Computed values

Task: estimate the r2SCAN meta-GGA result for Cu2MgSiSe4 (Pmn21).
Answer: band edge's slope at 300 K (conduction edge at a fixed lattice) -0.21 meV/K, band edge's zero point shift (conduction edge at a fixed lattice) -36 meV and band edge's shift at 300 K (conduction edge at a fixed lattice) -80 meV

Task: estimate the r2SCAN meta-GGA result for ZnScRhO4 (#74).
Answer: band edge's slope at 300 K (valence edge at a fixed lattice) 0.16 meV/K, band edge's zero point shift (valence edge at a fixed lattice) 159 meV and band edge's shift at 300 K (valence edge at a fixed lattice) 177 meV

Q: What does r2SCAN meta-GGA give for Th3P4 (#220)?
A: The band edge's slope at 300 K (valence edge at a fixed lattice) is 0.14 meV/K, the band edge's zero point shift (valence edge at a fixed lattice) is 34 meV and the band edge's shift at 300 K (valence edge at a fixed lattice) is 59 meV.

Q: What does r2SCAN meta-GGA give for ordered Mg0.5Hg0.5SiP2 (#82)?
A: The band edge's slope at 300 K (valence edge at a fixed lattice) is 0.20 meV/K, the band edge's zero point shift (valence edge at a fixed lattice) is 47 meV and the band edge's shift at 300 K (valence edge at a fixed lattice) is 84 meV.

Q: What does r2SCAN meta-GGA give for chalcopyrite ZnSnP2?
A: The band edge's slope at 300 K (valence edge at a fixed lattice) is 0.10 meV/K, the band edge's zero point shift (valence edge at a fixed lattice) is 21 meV and the band edge's shift at 300 K (valence edge at a fixed lattice) is 40 meV.

Q: What does r2SCAN meta-GGA give for ordered Ga0.25Al0.75As (#215)?
A: The band edge's slope at 300 K (valence edge at a fixed lattice) is 0.19 meV/K, the band edge's zero point shift (valence edge at a fixed lattice) is 36 meV and the band edge's shift at 300 K (valence edge at a fixed lattice) is 75 meV.